[dielectric-dependent PBE0] a-B0.7Y0.3O1.5/4H-SiC stack (remark: a learned potential made the glass): calculated insulator gap = 8.101 eV